First-principles data

Y2O3 (P21/m); r²SCAN; ΔE_hull 78 meV per atom; cohesive energy Ec 7.15 eV/atom; density 5.47 g/cm^3; vs experiment: Y2O3 (Ia-3): cohesive energy 7.257 eV per atom (heats of formation); Y2O3 (cubic, Mn2O3 type, Ia-3): density 5.01 g/cm³ (X-ray cell dimensions)
NaAg2SbS4 (I-42m, tetragonal); r2SCAN+rVV10; ΔE_hull 46 meV per atom; cohesive energy Ec 3.23 eV/atom; density 4.09 g/cm^3; energy of formation including the spin-orbit interaction -0.406 eV/atom
C11H18N2O3S2 (P-1); r2SCAN+rVV10; ΔE_hull 167 meV per atom; cohesive energy Ec 4.45 eV/atom; density 1.48 g/cm^3
vanadium oxide V9O22 (P21, monoclinic); r2SCAN+U; ΔE_hull 80 meV per atom; density 3.58 g/cm^3
protactinium bromide Pa2Br5 (P21/m, monoclinic); r2SCAN+rVV10; ΔE_hull 65 meV per atom; cohesive energy Ec 4.51 eV/atom; density 7.00 g/cm^3; energy of formation including the spin-orbit interaction -1.479 eV/atom
calcium bismuth platinum oxide CaBi2PtO6 (R3, rhombohedral); r²SCAN; ΔE_hull 60 meV per atom; cohesive energy Ec 4.42 eV/atom; density 8.77 g/cm^3; energy of formation including the spin-orbit interaction -1.402 eV/atom
Rb2HPO3 (Pnma); r²SCAN; ΔE_hull 0.0 meV per atom; cohesive energy Ec 4.27 eV/atom; density 3.30 g/cm^3
2H-MoS2 (P63/mmc); r2SCAN+rVV10; ΔE_hull 0.0 meV per atom; cohesive energy Ec 5.04 eV/atom; density 4.90 g/cm^3; vs experiment: cohesive energy 5.13 eV per atom (heats of formation), density 5060 kg/m³ (hexagonal, 298 K)
rubidium barium chloride RbBaCl3 (R3c, rhombohedral); r2SCAN+rVV10; ΔE_hull 88 meV per atom; cohesive energy Ec 4.04 eV/atom; density 2.89 g/cm^3
rubidium lead gallium fluoride RbPbGaF6 (P312, trigonal); r²SCAN; ΔE_hull 59 meV per atom; cohesive energy Ec 4.11 eV/atom; density 4.57 g/cm^3; energy of formation including the spin-orbit interaction -2.772 eV/atom
CsCaTmCl6 (P312); r2SCAN+rVV10 (remark: 4f levels left out); ΔE_hull 30 meV per atom; density 2.94 g/cm^3
Li4FeGeO6 (C2, monoclinic); r2SCAN+U; ΔE_hull 12 meV per atom; density 4.11 g/cm^3
BaBiTe2F (P4/nmm); r2SCAN+rVV10; ΔE_hull 43 meV per atom; cohesive energy Ec 3.92 eV/atom; density 6.56 g/cm^3; energy of formation including the spin-orbit interaction -1.757 eV/atom
Rb3AcPu2O9 (C2); r2SCAN+U; ΔE_hull 56 meV per atom; density 7.07 g/cm^3
C18H14Cl2CoN4 (Pc, monoclinic); r2SCAN+rVV10; ΔE_hull 254 meV per atom; cohesive energy Ec 5.12 eV/atom; density 1.57 g/cm^3
MnP2S8 (P-1, triclinic); r2SCAN+rVV10; ΔE_hull 62 meV per atom; cohesive energy Ec 3.51 eV/atom; density 2.56 g/cm^3
BaSrZn2O2Se2 (P3m1); r²SCAN; ΔE_hull 24 meV per atom; cohesive energy Ec 4.17 eV/atom; density 5.19 g/cm^3
TlSr2SbO6 (P21/c, monoclinic); r²SCAN; ΔE_hull 0.0 meV per atom; cohesive energy Ec 4.66 eV/atom; density 7.08 g/cm^3; energy of formation including the spin-orbit interaction -2.116 eV/atom
potassium gadolinium magnesium sulfide KGdMgS3 (P21/m, monoclinic); r2SCAN+rVV10; ΔE_hull 110 meV per atom; cohesive energy Ec 4.61 eV/atom; density 3.25 g/cm^3
cesium aluminum phosphide Cs3Al2P3 (P21/m, monoclinic); r2SCAN+rVV10; ΔE_hull 0.0 meV per atom; cohesive energy Ec 3.32 eV/atom; density 3.87 g/cm^3
KFeGe2O6 (C2/c, monoclinic); r2SCAN+U; ΔE_hull 23 meV per atom; density 4.45 g/cm^3
C10H8N2O4S (P-1, triclinic); r2SCAN+rVV10; ΔE_hull 364 meV per atom; cohesive energy Ec 4.98 eV/atom; density 1.67 g/cm^3
strontium yttrium silver chloride SrYAgCl6 (P-31c, trigonal); r2SCAN+rVV10; ΔE_hull 35 meV per atom; cohesive energy Ec 4.22 eV/atom; density 3.26 g/cm^3
potassium calcium neptunium oxide K3Ca2NpO6 (C2/m, monoclinic); r²SCAN; ΔE_hull 0.0 meV per atom; cohesive energy Ec 5.09 eV/atom; density 4.58 g/cm^3; energy of formation including the spin-orbit interaction -2.757 eV/atom
barium hafnium oxide Ba6HfO8 (Fm-3m, cubic); r²SCAN; ΔE_hull 67 meV per atom; cohesive energy Ec 5.76 eV/atom; density 6.03 g/cm^3; energy of formation including the spin-orbit interaction -3.002 eV/atom
Bi2CoTiO6 (P21/c); r2SCAN+U; ΔE_hull 35 meV per atom; density 8.47 g/cm^3; energy of formation including the spin-orbit interaction -1.816 eV/atom
calcium lead titanium oxide CaPbTi2O6 (Amm2, orthorhombic); r²SCAN; ΔE_hull 13 meV per atom; cohesive energy Ec 6.11 eV/atom; density 5.72 g/cm^3; energy of formation including the spin-orbit interaction -2.952 eV/atom
KPuP2S7 (P21/c, monoclinic); r²SCAN; ΔE_hull 0.0 meV per atom; cohesive energy Ec 3.88 eV/atom; density 3.45 g/cm^3; energy of formation including the spin-orbit interaction -1.004 eV/atom
cesium thorium sulfide CsThS3 (C2/m, monoclinic); r2SCAN+rVV10; ΔE_hull 68 meV per atom; cohesive energy Ec 5.10 eV/atom; density 4.90 g/cm^3; energy of formation including the spin-orbit interaction -1.831 eV/atom
lanthanum oxytelluride (I4/mmm, tetragonal); r²SCAN; ΔE_hull 0.0 meV per atom; cohesive energy Ec 6.46 eV/atom; density 6.47 g/cm^3; energy of formation including the spin-orbit interaction -3.300 eV/atom
americium molybdenum oxide AmMoO6 (P21/c, monoclinic); r²SCAN; ΔE_hull 65 meV per atom; cohesive energy Ec 5.25 eV/atom; density 5.20 g/cm^3; energy of formation including the spin-orbit interaction -2.209 eV/atom
C2H8CuMoN2O4 (P21/c, monoclinic); r2SCAN+rVV10; ΔE_hull 121 meV per atom; cohesive energy Ec 4.37 eV/atom; density 2.88 g/cm^3